Crystal & Space group & Functional & Width of the hyperbolic region [eV] & avg. Im ε_inter for λ from 800 to 2500 nm \\
\hline
Sc3Ir2Sn3 & P-62m & r2SCAN & 0.00 & 52 \\
NdNiSb2 & P4/nmm, #129 & r2SCAN & 0.00 & 38 \\